Simulation summary

- monoclinic Pb$_{3}$GeO$_{5}$ (#4), N-on-O substitution (N$_\text{O}$), 2a site at (0.33, 0.09, 0.31): r²SCAN with HSE06 band edges ε(0/−1) − E$_{v}$ 0.99 eV, E$_{c}$ − ε(0/−1) 2.31 eV
- BeO (P42/mnm), Ga on Be's site: r²SCAN with HSE06 band edges ε(+1/−1) − E$_{v}$ 6.59 eV, E$_{c}$ − ε(+1/−1) 2.55 eV, ε(−1/−3) − E$_{v}$ 8.35 eV, E$_{c}$ − ε(−1/−3) 0.79 eV